Ru deposited on ZnTe (110) | r²SCAN | interfacial energy: 1.62 J m-2
RhPb deposited on Si (100) | r²SCAN | interfacial energy: -0.33 J m-2
C49-TiSi2 deposited on Si (111), with In segregated at the interface | r²SCAN | interfacial energy: 1.42 J m-2
Be deposited on α-Ga2O3 (11-20) | r²SCAN | interfacial energy: -4.82 J m-2
Zr3Au deposited on c-BN (001) | r²SCAN | interfacial energy: 2.58 J m-2
ScGa deposited on ZnO (10-10) | r²SCAN | interfacial energy: -3.56 J m-2
VNi3 deposited on F-terminated diamond (111) | r²SCAN | interfacial energy: -3.24 J m-2
Tm deposited on Ga2AsSb (001) | r²SCAN | interfacial energy: -3.43 J m-2
TaB2 deposited on diamond (111) | r²SCAN | interfacial energy: 2.65 J m-2
NbSi2 deposited on ZnTe (110) | r²SCAN | interfacial energy: 1.82 J m-2
Pt2Ga3 deposited on O-terminated diamond (110) | r²SCAN | interfacial energy: 0.51 J m-2
In deposited on CdSe (10-10) | r²SCAN | interfacial energy: -0.113 J m-2